r²SCAN gives FeMoN2 in P6_3/mmc a NN Mo–N separation of 2.11 Å and a NN Fe–N separation of 2.18 Å.
r2SCAN+U+rVV10 gives the (001) surface of (VO)2(SO4)2·H2O in P-1 a VBM depth below vacuum of 6.82 eV.
HSE predicts that PtSi64 in P-43m has a calculated band gap including spin-orbit coupling of 0.70 eV.
r2SCAN+rVV10 shifted to the HSE06 gap gives C2H3Cl3 in P2_1/c a long-wavelength refractive index of 1.68, an ε∞ of 2.81, a RI at 589 nm of 1.69, a long-wavelength birefringence of 0.141, an optical anisotropy Δn (589 nm) of 0.149 and an Abbe number of 53.
r²SCAN predicts that Hf2CuAu in P4mm has an interband imaginary permittivity ε″ at 0.5 eV of 11, an interband imaginary permittivity ε″ at 0.75 eV of 8.5, an interband imaginary permittivity ε″ at 1 eV of 15, an interband imaginary permittivity ε″ at 1.25 eV of 20, an interband imaginary permittivity ε″ at 1.5 eV of 17 and an interband imaginary permittivity ε″ at 2 eV of 20.
r²SCAN predicts that Y6AsP3Se2 in C2/m has a plasma frequency ωp of 4.12 eV, a root-mean-square Fermi velocity of 7.64 ×10⁵ m/s, a product of resistivity and mean free path of 22.8 ×10⁻¹⁶ Ω m², a smallest intraband plasma frequency of 3.86 eV, a largest principal plasma frequency of 4.31 eV and a resistivity–mean free path product along the best axis of 20.8 ×10⁻¹⁶ Ω m².
r2SCAN+U+rVV10 shifted to the HSE06 gap gives RbHgFe2Br8 in P-1 an index of refraction at 589 nm for light polarized 5° from the c-axis of 2.01, a refractive index at 589 nm in a direction 23° from the a axis of 2.06 and a n(589 nm) at 40° from the b axis of 2.13.
r2SCAN+rVV10 predicts that the 119Sn Mössbauer resonance in C14H16N4O4Sn in P-1 has an isomeric shift of Sn referred to CaSnO3 or SnO2 of 1.36 mm/s, a nuclear quadrupole splitting of Sn of 4.51 mm/s, an EFG tensor eigenvalue Vzz for Sn of -54.0 ×10²¹ V/m² and an EFG asymmetry parameter η at the Sn site of 0.21.
r²SCAN gives K2Cu3US5 in Cmcm (at 300 kelvin) (remark: metallic, and in good metals electrons carry most of the heat; the lattice part leaves out scattering by electrons, so may be too high) a single-grain lattice thermal conductivity κl (a axis, 100 nm grain) of 2.2 W/m-K, an intragranular κ_lat along the b axis (grain size 100 nm) of 0.51 W/m-K and a lattice thermal conductivity along the c axis within a single 100 nm grain of 0.85 W/m-K.
r2SCAN+rVV10 with HSE06 band edges gives Li on Ca's site in Sr2CaP2 in Ibam (in the growth that favours it most) a defect formation energy with EF halfway between the VBM and CBM of 0.38 eV.
r2SCAN+rVV10 gives Ca2AsI(10-14) covered by Sm(0001) a shortest nearest-neighbor distance across the interface of 3.10 Å and an interfacial dipole of 0.93 eV.
GGA-PBEsol gives Sr4PdPt3As4 in C2 a speed of sound (longitudinal, polycrystalline) of 4.026 km/s, a S-wave velocity of the polycrystalline material of 2.101 km/s and a Debye temperature ΘD from the average sound velocity of 247.3 K.
r²SCAN predicts that Au2HfIn in P4/mmm has an EFG asymmetry parameter η at the Hf site of 0.00, an EFG tensor eigenvalue Vzz for In of -3.55 ×10²¹ V/m² and an EFG asymmetry parameter η at the In site of 0.00.
r2SCAN with HSE06 band edges gives a Ho dopant on a Sr site in Sr2O(CN2) in R-3m (optimal growth conditions for forming the defect) (remark: further charges may be stable) a defect formation energy with EF halfway between the VBM and CBM of 0.07 eV.
TASK predicts that Sc3GaO6 in R-3 has a TASK-calculated energy separation between the lowest direct gap and the fundamental gap of 0.08 eV.
r²SCAN gives LiGdOS in P4/nmm a Gd 5d orbital occupancy per atom of 1.4, a DOS-weighted average of E − E_VBM over occupied Gd 5d states of -2.71 eV, a Gd 4f orbital occupancy per atom of 7.1, a DOS-weighted average of E − E_VBM over occupied Gd 4f states of -2.97 eV, an O 2p orbital occupancy per atom of 4.8 and a DOS-weighted average of E − E_VBM over occupied O 2p states of -2.36 eV.
r²SCAN predicts that NiAu5 in Amm2 has a maximum spin moment within an atomic sphere of 0.76 μB.
HSE gives MgCd2ZnO4 in R3m (under +3.6% shear between [0001] and [11-20]) (remark: without LO-TO splitting) a highest optical phonon frequency at Γ of 615 1/cm.
r²SCAN predicts that Na8GeO6 in P63cm has a ΔE_hull of 26 meV per atom, a cohesive energy per atom of 3.61 eV per atom and a ρ of 2.76 g/cm3.
r2SCAN with HSE06 band edges predicts that B20 RuGe in P2_13 has a p-type limit of EF − EV of -1.23 eV and a depth of the n-type pinning level below EC of 0.01 eV.
r²SCAN gives Sr4Pt3Au in Pmm2 an unscreened Drude plasma frequency ħω_p of 3.34 eV, a lowest of the three principal unscreened plasma energies of 2.42 eV, a lowest plasmon frequency of 6.89 eV, a total solar absorptance of an opaque surface of 56 %, a visible transmittance T_vis at a film thickness of 10 nm of 32 % and a spectral width of the hyperbolic regime of 0.00 eV.
optPBE-vdW predicts that In3BP2Sb2 in Pmm2 has a volume per atom of 26.9 Å³/atom.
HSE predicts that PbVTeO6 in P-31c has a max. abs. magnetic moment per V atom (within atomic spheres) of 0.80 μB.
r²SCAN gives Ca2Rh4Sn3Sb in P-4m2 a plasma frequency ωp of 3.61 eV, a root-mean-square Fermi velocity of 4.72 ×10⁵ m/s, a product of resistivity and mean free path of 19.2 ×10⁻¹⁶ Ω m², a smallest intraband plasma frequency of 2.65 eV, a largest principal plasma frequency of 4.00 eV and a resistivity–mean free path product along the best axis of 15.4 ×10⁻¹⁶ Ω m².
r2SCAN+rVV10 predicts that SrTeSe2 in Pm has a spectral width of the hyperbolic regime of 2.38 eV and an average interband ε₂ between 800 and 2500 nm of 8.7.
r²SCAN predicts that Dy3Rh3Ga8 in Immm has an interband imaginary permittivity ε″ at 0.5 eV of 51, an interband imaginary permittivity ε″ at 0.75 eV of 44, an interband imaginary permittivity ε″ at 1 eV of 36, an interband imaginary permittivity ε″ at 1.25 eV of 25, an interband imaginary permittivity ε″ at 1.5 eV of 22 and an interband imaginary permittivity ε″ at 2 eV of 21.
r2SCAN+U gives ZnCrAs2O7 in P2_1/c an EFG tensor eigenvalue Vzz for Zn of 3.47 ×10²¹ V/m², an EFG asymmetry parameter η at the Zn site of 0.14, an absolute value of the nuclear quadrupole coupling constant of zinc of 10.2 MHz, a highest ν_NQR(Zn) of 3.06 MHz, an EFG tensor eigenvalue Vzz for Cr of -3.22 ×10²¹ V/m² and an EFG asymmetry parameter η at the Cr site of 0.81.
r²SCAN predicts that Sr2LaAg3 in Cmmm has a ΔHf of -0.25 eV per atom.
HSE gives CsAcMnTe3 in P2_1/m a calculated VBM–CBM gap of 2.46 eV.
r2SCAN+U predicts that orthorhombic NdCrO3 has an elastic stiffness constant C11 of 268 GPa, an elastic stiffness constant C12 of 108 GPa, an elastic stiffness constant C13 of 161 GPa, an elastic stiffness constant C22 of 357 GPa, an elastic stiffness constant C23 of 131 GPa and an elastic stiffness constant C33 of 327 GPa.
r²SCAN gives CsK2AuO2 in Pnma a strongest infrared line wavenumber of 549 1/cm, a band strength A of the most intense IR absorption of 659 km/mol, a total IR intensity of 1975 km/mol and a max. polar LO freq. of 612 1/cm.
r2SCAN shifted to the HSE06 gap gives CaY2PdO6 in P2_1/c a photon energy at which the direct absorption coefficient reaches 1 μm⁻¹ of 3.69 eV, a calculated absorption edge offset above Eg of 0.16 eV, a photon energy at which the direct absorption coefficient reaches 10 μm⁻¹ of 3.96 eV, a direct absorption coefficient at 589 nm of 0.00 per μm and a limiting efficiency of a 0.5-micrometre-thick solar cell based on the direct absorption spectrum of 0.6 %.